DFT results

Calculations on TiVNi (space group Cmcm, no. 63) (NSP calculation) with r2SCAN yield a modulus of rigidity of 71 GPa and a Young's modulus (Y) of 189 GPa.

Calculations on CsLuTa$_{2}$O$_{7}$ (space group R3, no. 146) with r2SCAN yield a modulus of rigidity of 23 GPa and a Young's modulus (Y) of 53 GPa.

Calculations on ZrHg$_{2}$GeTe (space group P4/nmm, no. 129) with r2SCAN yield a modulus of rigidity of 23 GPa and a Young's modulus (Y) of 57 GPa.

With PBE, we obtain for chromium dinitride (CrN$_{2}$) (space group P6$_{3}$/mmc, no. 194) a modulus of rigidity of 234 GPa and a Young's modulus (Y) of 564 GPa.

Calculations on PbFCl-type europium(III) oxychloride with r2SCAN yield a modulus of rigidity of 36.6 GPa and a Young's modulus (Y) of 94 GPa.

Calculations on YTiGe (space group P4/nmm, no. 129) with r2SCAN yield a modulus of rigidity of 61 GPa and a Young's modulus (Y) of 149 GPa.

Calculations on Pd$_{3}$Ga (space group Pnma, no. 62) with PBE yield a modulus of rigidity of 36 GPa and a Young's modulus (Y) of 101 GPa.

Calculations on CsInPo2 (space group I4/mcm) with r2SCAN+rVV10 yield a modulus of rigidity of 10 GPa and a Young's modulus (Y) of 26 GPa.

Calculations on CsLi$_{2}$AgPo$_{2}$ (space group C2/m, no. 12) with r2SCAN+rVV10 yield a modulus of rigidity of 9.8 GPa and a Young's modulus (Y) of 25.4 GPa.

With r2SCAN, we obtain for CrReO6 (space group P1) a modulus of rigidity of 25.5 GPa and a Young's modulus (Y) of 62 GPa.

With r2SCAN, we obtain for MgBe$_{4}$S$_{5}$ (space group I$\bar{4}$, no. 82) a modulus of rigidity of 52 GPa and a Young's modulus (Y) of 130 GPa.

Calculations on ZnF2 (space group Pbcn) with r2SCAN yield a modulus of rigidity of 36 GPa and a Young's modulus (Y) of 96 GPa. In experiments on ZnF2 (P42/mnm), the shear modulus is 39.4 GPa.